| crystal | symmetry | theory | remark | result |
|---|---|---|---|---|
| zinc-blende Si0.5Sn0.5 | - | rSCAN | - | unit cell volume 218.9 Å³; number of atoms in the cell 8; volume per atom 27.36 Å³ |
| AcCaI5 | P2/m, No. 10 | r²SCAN+rVV10 | - | unit cell volume (28 atoms) 1238 Å³; volume per atom 44.20 Å³ |
| Pb2Cu2LaCa | P-3m1, No. 164 | MACE-MPA-0 (machine-learned potential) | - | unit cell volume 147.6 Å³; number of atoms in the cell 6 |
| Al2Ga2PAs3 | Cm, No. 8 | DFT (PBEsol) | - | unit cell volume 353.7 Å³; number of formula units Z 2 |
| L10 HgPt | - | rVV10 | - | unit-cell volume 37.42 Å³; number of formula units Z 1; volume per atom 18.71 Å³ |
| FeCo2Pt2 | I4/mmm | MACE-MPA-0 (machine-learned potential) | - | unit cell volume (10 atoms) 132.2 Å³ |
| ScGdCBr | R3m, No. 160 | r2SCAN meta-GGA | - | unit cell volume (hexagonal axes, Z = 3) 231.5 Å³ |
| W2N | I4_1/amd, No. 141 | DFT-LDA | doubtful | conventional cell volume (Z = 4) 139.6 Å³ |
| Ta2Cl | C2/m | r2SCAN meta-GGA | - | unit cell volume 107.6 Å³; number of formula units Z 2 |
| AuYb | Pnma, No. 62 | r2SCAN meta-GGA | - | cell volume (8 atoms) 191.7 Å³; volume per atom 23.96 Å³ |
| AlLi2BS4 | I-4, No. 82 | WC | - | unit-cell volume (Z = 2) 278.2 Å³ |
| FeRb2Cl4 | I4/mmm, No. 139 | r²SCAN+U+rVV10 | - | volume of the unit cell (14 atoms) 394.7 Å³ |